DFT results

Formula & Space group & Case & Theory & Remark & Result & measured \\
\hline
vanadium(IV) selenide (VSe2) & R3m, rhombohedral & - & PBEsol+DMFT & - & γ 11.679 mJ/(mol K²) & - \\
half-Heusler TiIrAs & - & - & PET-OMAD-S (machine-learned potential) & - & lowest zone-centre optic mode frequency (negative when imaginary) 189.5 cm^-1; average linear thermal expansion coefficient at 300 K 9.438 ppm/K; Grüneisen parameter at 300 K 2.109; heat capacity at constant pressure (300 K) 70.56 J/(mol K); entropy (298.15 K) 92.16 J/(mol K) & - \\
ScPd₉Ga₂ & P4/mmm, tetragonal & - & r²SCAN & - & E_hull 33 meV atom⁻¹; E_coh 4.48 eV per atom; DOS(E_F) 0.74 per eV per atom; unenhanced Sommerfeld coefficient γ 20.8 mJ/(mol K²); mass density 10.53 g/cm³ & - \\
La₂FeSn₄ & Amm2, orthorhombic & double counting: fixed, bands: r2scan, kelvin: 600 & r2SCAN+DMFT at 600 K with a fixed double counting & - & magnetic-ion character at the poorer band edge in DMFT, set to 0 if gapless or if a wide band determines the gap 0.00 %; electronic heat capacity coefficient by DMFT 42.7 mJ/(mol K²) & - \\
YAl₂Ge₂ & P3̄m1, trigonal & - & r²SCAN & - & E_hull 0.0 meV atom⁻¹; E_coh 4.30 eV per atom; DOS(E_F) 0.29 per eV per atom; unenhanced Sommerfeld coefficient γ 3.45 mJ/(mol K²); mass density 4.63 g/cm³ & - \\
Nb₄AlB & P4/mcc, tetragonal & - & r²SCAN & - & E_hull 57 meV atom⁻¹; E_coh 6.33 eV per atom; DOS(E_F) 0.55 per eV per atom; unenhanced Sommerfeld coefficient γ 7.74 mJ/(mol K²); mass density 7.29 g/cm³ & - \\
Bi₂PdO₄ & P4/ncc, tetragonal & - & r²SCAN & - & vibrational entropy at 50 K 24.5 J/(mol K); vibrational entropy at 100 K 63.0 J/(mol K); vibrational entropy at 200 K 130.2 J/(mol K); vibrational entropy at 298 K 183.4 J/(mol K); vibrational entropy at 600 K 293.3 J/(mol K); vibrational entropy at 1000 K 379.4 J/(mol K) & - \\
Pd2Cu3 & I4/mmm & - & r2SCAN, harmonic, at constant volume & - & harmonic heat capacity C_V at 298 K (r2SCAN) 118.0 J/(mol K) & - \\
Sc₃FeC₄ (010) surface & Immm, orthorhombic & 8.6 Å film & PBEsol+DMFT & - & γ 28.088 mJ/(mol K²) & - \\
Cu3Sn & Cmcm & - & r²SCAN & - & E_hull 30 meV atom⁻¹; E_coh 3.71 eV per atom; DOS(E_F) 0.23 per eV per atom; unenhanced Sommerfeld coefficient γ 2.16 mJ/(mol K²); mass density 9.15 g/cm³; formation energy with SOC 0.032 eV per atom & Cu3Sn (phase not stated): density 8.9 g/cm³ (298 K); Cu3Sn (ε): formation enthalpy -33 kJ/mol (298 K) \\
Sn3GeTe4 & P4/mmm & - & r2SCAN+rVV10 & - & E_hull 31 meV atom⁻¹; E_coh 3.26 eV per atom; DOS(E_F) 0.008 per eV per atom; unenhanced Sommerfeld coefficient γ 0.144 mJ/(mol K²); mass density 6.42 g/cm³; formation energy with SOC -0.187 eV per atom & - \\
Ni₂CoGe & P4/mmm, tetragonal & - & r²SCAN & - & E_hull 69 meV atom⁻¹; E_coh 4.60 eV per atom; DOS(E_F) 0.40 per eV per atom; unenhanced Sommerfeld coefficient γ 3.76 mJ/(mol K²); mass density 9.17 g/cm³ & - \\
TiCuAuIn & F-43m & - & r²SCAN & - & E_hull 66 meV atom⁻¹; E_coh 3.83 eV per atom; DOS(E_F) 0.42 per eV per atom; unenhanced Sommerfeld coefficient γ 4.00 mJ/(mol K²); mass density 10.56 g/cm³; formation energy with SOC -0.245 eV per atom & - \\
Cu2AuAl & Pmmn & - & r²SCAN & - & E_hull 0.0 meV atom⁻¹; E_coh 3.95 eV per atom; DOS(E_F) 0.27 per eV per atom; unenhanced Sommerfeld coefficient γ 2.56 mJ/(mol K²); mass density 10.72 g/cm³; formation energy with SOC -0.263 eV per atom & - \\
TiMoSi₃C₅ & P3m1, trigonal & +2% biaxial strain in the (0001) plane & PBEsol+DMFT & - & γ 6.61 mJ/(mol K²) & - \\
HfTi₂Ru & P4/mmm, tetragonal & - & r²SCAN & - & E_hull 73 meV atom⁻¹; E_coh 5.87 eV per atom; DOS(E_F) 0.94 per eV per atom; unenhanced Sommerfeld coefficient γ 8.84 mJ/(mol K²); mass density 9.21 g/cm³; formation energy with SOC -0.370 eV per atom & - \\
Y₅Ru₄Cu & P4/mmm, tetragonal & - & r²SCAN & - & E_hull 20 meV atom⁻¹; E_coh 5.28 eV per atom; DOS(E_F) 0.51 per eV per atom; unenhanced Sommerfeld coefficient γ 12.1 mJ/(mol K²); mass density 7.64 g/cm³ & - \\
weberite-type Ho₃TaO₇ & - & - & r²SCAN & - & vibrational entropy at 50 K 22 J/(mol K); vibrational entropy at 100 K 70 J/(mol K); vibrational entropy at 200 K 167 J/(mol K); vibrational entropy at 298 K 245 J/(mol K); vibrational entropy at 600 K 414 J/(mol K); vibrational entropy at 1000 K 548 J/(mol K) & - \\
amorphous GeAsSe (atomic ratio Ge:As:Se = 19:17:64) & - & - & r2SCAN+rVV10 & a learned potential made the glass & phonon entropy at 300 K 4.88 k_B per atom; zero-point energy 27.9 meV atom⁻¹ & - \\
Sc₅Ni₂Ru & I4/mcm, tetragonal & - & r²SCAN & - & E_hull 17 meV atom⁻¹; E_coh 4.88 eV per atom; DOS(E_F) 0.80 per eV per atom; unenhanced Sommerfeld coefficient γ 15.20 mJ/(mol K²); mass density 4.99 g/cm³ & - \\
Pt₂AuS₄ & P2/m, monoclinic & - & r²SCAN & - & constant-volume heat capacity at 50 K 44.8 J/(mol K); constant-volume heat capacity at 100 K 86.1 J/(mol K); constant-volume heat capacity at 200 K 137.9 J/(mol K); constant-volume heat capacity at 298 K 155.4 J/(mol K); constant-volume heat capacity at 600 K 169.4 J/(mol K); constant-volume heat capacity at 1000 K 172.9 J/(mol K) & - \\
Zr₂NbGe₆ & C222, orthorhombic & - & r²SCAN & - & E_hull 82 meV atom⁻¹; E_coh 5.02 eV per atom; DOS(E_F) 0.29 per eV per atom; unenhanced Sommerfeld coefficient γ 6.12 mJ/(mol K²); mass density 7.54 g/cm³ & - \\
MnCrTi(PO4)3 & R3c & - & r2SCAN+U & - & constant-volume heat capacity at 50 K 38 J/(mol K); constant-volume heat capacity at 100 K 112 J/(mol K); constant-volume heat capacity at 200 K 223 J/(mol K); constant-volume heat capacity at 298 K 292 J/(mol K); constant-volume heat capacity at 600 K 387 J/(mol K); constant-volume heat capacity at 1000 K 423 J/(mol K) & - \\
Ti4AlAsN2 & P-6m2 & - & r²SCAN & - & E_hull 77 meV atom⁻¹; E_coh 5.68 eV per atom; DOS(E_F) 0.44 per eV per atom; unenhanced Sommerfeld coefficient γ 8.24 mJ/(mol K²); mass density 5.13 g/cm³ & - \\